DFT results

1. Li9Ca2AlNF13 (I4/mmm): DFT-r2SCAN compression modulus 87 GPa
2. Y₇Ir₃ (P6₃mc): DFT-r2SCAN density of states at the Fermi level 0.58 per eV per atom
3. M'-yttrium orthotantalate (P2/c): DFT-r2SCAN Fröhlich coupling constant α for electrons 3.18, polaron binding energy E_pol (electron) 244 meV, e⁻ polaron eff. mass 3.7 m_e, hole Fröhlich coupling constant 3.58, stabilisation energy of the hole polaron 276 meV, hole polaron effective mass 5.4 m_e
4. Hf2Sn2Se5S3 (Cm): rVV10 directionally averaged hole effective mass (harmonic mean) 0.728 m_e, shear modulus (VRH average) 18.20 GPa, isotropic Young's modulus in the Voigt–Reuss–Hill (VRH) scheme 46.41 GPa, highest Γ-point phonon frequency of the simulation cell 291.9 cm-1, mixing energy relative to HfSnS₄ and HfSnSe₄ in the P3m1 structure -5.113 meV/atom, Hill-averaged Poisson ratio 0.275
5. RbKCa₂Sb₂ (P4mm): DFT-HSE06 calculated electronic band gap 2.14 eV
6. Li₂PbTeO₆ (R3): r2SCAN shifted to the HSE06 gap ordinary refractive index at 589 nm 2.22, c-axis refractive index at 589 nm 2.25
7. (013) Ba₄TeSe₂S surface (Imma), top layer half a layer of Ba, then Se₃S, from the bulk band edges: DFT-HSE06 conduction band minimum below the vacuum level 1.44 eV
8. Rb₃AsCl₇ (P4/mbm): r2SCAN+rVV10 average net Bader charge per Rb atom 0.88 e, average net Bader charge per As atom 1.54 e, average net Bader charge per Cl atom -0.60 e